Calculated properties

Compound; Symmetry; System; Method; Bandgap computed using the RPBE functional [eV]
LiCuO2; C2/m, No. 12; compare: structure; RPBE; 0.37